Computed values

## Co<sub>2</sub>Ni<sub>2</sub>Rh [C2/m]
r2SCAN + SOC results
magnetic anisotropy energy: 0.024 meV per magnetic atom
magnetic anisotropy field: 0.52 T
magnetic hardness parameter: 0.45
bound on the energy product: 314 kJ/m³
spin magnetisation: 1.28 T

## Fe2Ni9Zn [P4/mmm]
r2SCAN + SOC results
magnetic anisotropy energy: -0.022 meV per magnetic atom
spin magnetisation: 1.05 T